Computed values

According to PET-MAD-S 1.6 (machine-learned potential), bilayer nickelate La₃Ni₂O₆ has a unit-cell volume (22 atoms) of 298.5 Å³.